DFT results

Within r²SCAN+SOC, Al2Ag2Y in I4/mmm is found to have a unit cell volume (Z = 2) of 199.9 Å³.
Fe3Nb in P63/mmc was studied in r²SCAN, where its conventional cell volume equals 319.7 Å³ and its number of atoms in the cell equals 24.
La3RuTe in C2/m was studied in r²SCAN, where its conventional cell volume (20 atoms) equals 609.5 Å³.
Within r²SCAN, TaTiAlO6 in P312 is found to have a volume of the unit cell (9 atoms) of 90.36 Å³.
Within r²SCAN, Zn2NaRb2F7 in I4/mmm is found to have a unit cell volume (Z = 2) of 356.2 Å³.
Within r²SCAN+rVV10, KRbCs2I4 in Pmm2 is found to have a unit cell volume of 347.8 Å³ and a number of formula units Z of 1.
Within r²SCAN, Ag3Ti in P63/mmc is found to have a cell volume V of 138.3 Å³ and a number of atoms in the cell of 8.
Within GGA-PBEsol, CoLaAs in I41md is found to have a unit cell volume of 235.7 Å³, a number of atoms in the cell of 12 and a volume per atom of 19.64 Å³.